Simulation summary

Task: estimate the optB88-vdW result for VZr2Hf2Se10 in C2/m, No. 12 (remark: another spin order may be lower).
Answer: magnetic moment per formula unit 1.21 μB

Q: What does optB86b-vdW+U give for Sb2Sr2CdFe2O8 in I4/mmm (remark: another spin order may be lower)?
A: The magnetic moment is 7.36 μB per formula unit.

Q: What does DFT-r2SCAN give for Al7Co2Fe2 in R-3m, No. 166?
A: The magnetic moment is 0.00 μB/formula unit.

Q: What does DFT-r2SCAN give for MnPtCoNi5 in Pmmm (remark: another spin order may be lower)?
A: The magnetic moment is 9.51 μB per formula unit.

Task: estimate the r2SCAN+rVV10 result for NaFeO2 (sodium ferrite) in P6_3/mmc, No. 194.
Answer: net magnetic moment 0.00 μB per formula unit

Task: estimate the PBEsol+SOC result for MnWS2Se2 in P-3m1 (remark: another spin order may be lower).
Answer: magnetic moment 2.87 μB per formula unit

Task: estimate the DFT-HSE06 result for KAsF6 (potassium hexafluoroarsenate) in P-31c, No. 163.
Answer: total magnetic moment per formula unit 0.00 μB

Task: estimate the r2SCAN+rVV10 result for Zr8P9Se7 in P4mm, No. 99.
Answer: total magnetization 0.00 μB per formula unit

Q: What does DFT-r2SCAN give for Al4InZnAs5Te in Pc, No. 7?
A: The net magnetic moment is 0.00 μB per formula unit.

Q: What does DFT-PBEsol give for V5CrPd2 in P-4m2 (remark: another spin order may be lower)?
A: The magnetic moment is 0.60 μB/formula unit.

Task: estimate the DFT-r2SCAN result for Ga2Au2ZrCa in P-6m2, No. 187.
Answer: total magnetic moment 0.00 μB/formula unit

Task: estimate the r2SCAN+rVV10 result for DyOCl (dysprosium oxychloride) in R-3m, No. 166 (remark: 4f moments left out).
Answer: total magnetic moment 0.00 μB/formula unit

Task: estimate the DFT-r2SCAN result for HfLa3As5 in P6_3/mcm, No. 193.
Answer: total spin moment 0.00 μB per formula unit

Q: What does DFT-r2SCAN give for BeCsAs in P6_3/mmc, No. 194?
A: The net magnetic moment is 0.00 μB/formula unit.

Q: What does DFT-r2SCAN give for PdAmH3 in Pm-3m, No. 221?
A: The net magnetic moment is 6.95 μB per formula unit.

Task: estimate the r2SCAN+rVV10 result for InBiTe in C2/m, No. 12.
Answer: net moment 0.00 μB/formula unit